Computed values

PBEsol+SOC predicts that Pt$_{3}$ReSc$_{2}$Si$_{4}$ (P$\bar{4}$m2) (same cell size and shape as Y$_{2}$RePt$_{3}$Si$_{4}$) has a mean density of states in a window of roughly ±0.2 eV centred on E$_{F}$ of 0.443 states/eV per atom.

WC predicts that HgScAu2Si2 (P-6m2) (+3% biaxial strain in the (0001) plane) has a mean density of states in a window of roughly ±0.2 eV centred on E$_{F}$ of 0.313 states/eV per atom.

DFT-r2SCAN gives IrB (P-6m2) a mean density of states in a window of roughly ±0.2 eV centred on E$_{F}$ of 0.379 states/eV per atom and an average Fermi velocity of 4.595 10⁵ m/s.

DFT-r2SCAN gives Ga$_{2}$Ag$_{3}$ (C2/m) a mean density of states in a window of roughly ±0.2 eV centred on E$_{F}$ of 0.251 states/eV per atom.